{"formula": "Sr2Pt4ZnAl3", "sg": "P-4m2", "xc": "r2SCAN", "hull distance [meV per atom]": 1, "cohesive energy Ec [eV per atom]": 4.85, "total density of states (TDOS) at EF [per eV per atom]": 0.40, "unrenormalized Sommerfeld coefficient γ0 [mJ/(mol K²)]": 9.4, "mass density [g cm⁻³]": 9.30, "E_form (SOC) [eV per atom]": -0.967}